We ran SevenNet-l3i5 (machine-learned potential) on TmNiGe (No. 194) and found that its bulk modulus B is 95 GPa. When GaAl4PN4 (P1) is calculated with DFT (PBEsol), the bulk modulus B is 164 GPa. We ran MACE-MPA-0 (machine-learned potential) on Re₃TiS₄Te₄ (No. 160) and found that its bulk modulus B is 67 GPa. When Mg₄Fe₉Cu₂Cd₃Al₁₀ (No. 47) is calculated with r2SCAN+rVV10, the bulk modulus B is 94 GPa. We ran PET-OMat-S (machine-learned potential) on TaIrGa₅ (No. 123) and found that its bulk modulus B is 125 GPa. We ran r2SCAN meta-GGA on TaNbOs₆Ir₂ (No. 5) and found that its bulk modulus B is 358 GPa. When Mg₃ZnO₄ (No. 31) is calculated with r2SCAN meta-GGA, the bulk modulus B is 130 GPa. We ran r2SCAN meta-GGA on Cs₂TiP₄O₁₃ (No. 2) and found that its bulk modulus B is 28 GPa.